DFT results

tetragonal ErTiSi (P4/nmm, No. 129)
functional: DFT (r2SCAN)
nearest neighbours (Ti–Si): 2.70 Å
nearest neighbours (Er–Si): 2.94 Å

orthorhombic Ni₄B₃ (C222₁, No. 20), (112) surface plane, spin polarization neglected
functional: DFT (r2SCAN)
surface energy: 2.37 J/m²

orthorhombic SrZnHf₂N₄ (Cmcm, No. 63)
functional: r2SCAN + SOC
remark: The undoped crystal's own electrons and holes change the coefficient by 10 μV/K or more up to 10¹⁸ per cm³ at 900 K, and the second set's often at heavier doping and lower temperature too. Those values hang on the gap, and on giving electrons and holes the same relaxation time. r2SCAN usually makes a gap too narrow. HSE06 gives these bands a gap of 1.57 eV
undoped Seebeck coefficient (a, 600 K): -526 μV/K
undoped Seebeck coefficient (a, 900 K): -411 μV/K
undoped Seebeck coefficient (b, 600 K): -581 μV/K
undoped Seebeck coefficient (b, 900 K): -446 μV/K
undoped Seebeck coefficient (c, 600 K): 198 μV/K

hexagonal Ti₄CuAuN₂ (P6̄m2, No. 187)
functional: DFT (r2SCAN)
states at the Fermi level: 0.35 per eV per atom